Simulation summary

## V8Si3O16 (P-4m2)
r²SCAN+U results
cell volume (27 atoms): 279.2 Å³
volume per atom: 10.34 Å³